1. MgBeZn$_2$Se$_4$ in Aem2, no. 39: DFT-PBEsol unit-cell volume 696.1 Å³, number of atoms in the cell 32
2. CoO in P42/mmc: DFT (LDA) unit-cell volume 35.72 Å³, number of atoms in the cell 4
3. cubic perovskite ScRh$_3$B: DFT-PBE unit-cell volume (5 atoms) 70.35 Å³
4. Sr3Tc2O7 in I4/mmm: DFT-r2SCAN unit-cell volume 319.9 Å³, number of formula units Z 2
5. BaSe$_2$Te in P$\bar{4}$2$_1$m, no. 113: MACE-MPA-0 (machine-learned potential) unit-cell volume (8 atoms) 252.7 Å³
6. HfZrO4 in P21/c: SCAN unit-cell volume 151.6 Å³, number of atoms in the cell 12
7. TaNbAs$_4$ in Cm, no. 8: MACE-MPA-0 (machine-learned potential) unit-cell volume 217.7 Å³, number of atoms in the cell 12
8. WC-type VN: DFT-PBE unit-cell volume (2 atoms) 17.24 Å³, volume per atom 8.622 Å³
9. LaAg$_7$O$_{12}$ in Im$\bar{3}$, no. 204: DFT-PBEsol unit-cell volume 478.3 Å³, number of formula units Z 2
10. CuNiAl$_{12}$ in R$\bar{3}$, no. 148: DFT-PBEsol unit-cell volume (hexagonal axes) 635.0 Å³, number of atoms in the cell 42, volume per atom 15.12 Å³
11. HoY$_2$O$_4$I in P4/mmm, no. 123: MACE-MPA-0 (machine-learned potential) unit-cell volume (8 atoms) 145.3 Å³
12. Sr$_3$Bi$_2$O$_8$ in R$\bar{3}$m, no. 166: DFT-r2SCAN unit-cell volume (hexagonal axes, Z = 3) 658.4 Å³
13. InAl$_3$P$_3$As in Cm, no. 8: PET-MAD-S 1.6 (machine-learned potential) unit-cell volume 357.9 Å³, number of formula units Z 2
14. Hg2BeTe3 in I4/mmm: DFT-PBEsol unit-cell volume (Z = 2) 295.7 Å³
15. ZrPt$_7$Ge$_2$ in I4/mmm, no. 139: MACE-MPA-0 (machine-learned potential) unit-cell volume (Z = 2) 334.3 Å³
16. In$_3$Ga$_5$Se$_5$S$_3$ in P3m1, no. 156: MACE-MPA-0+D3(BJ) (machine-learned potential) unit-cell volume (16 atoms) 408.1 Å³